| formula | space group | case | functional | ħω_p (Drude) [eV] |
|---|---|---|---|---|
| PtZnSb | F-43m | - | r2SCAN, from the optical spectrum | 6.65 |
| SrMgCd3 | I-4m2 | - | r2SCAN, from the optical spectrum | 6.21 |
| PtSeI | P42/mmc | - | r2SCAN+rVV10, from the optical spectrum | 4.36 |
| LiMgHgIn | F-43m | - | r2SCAN, from the optical spectrum | 5.45 |
| LiMoO3 | R3c | - | r2SCAN, from the optical spectrum | 4.59 |
| Ta3Be2 | P4/mbm | wavelength: 633, thickness: 10 | PBE, from the optical spectrum | 4.55 |
| ZrCu2Be | Fm-3m | wavelength: 633, thickness: 10 | PBE, from the optical spectrum | 4.28 |
| Pd5Cd4Si | P4/mmm | wavelength: 633, thickness: 10 | PBEsol, from the optical spectrum | 5.61 |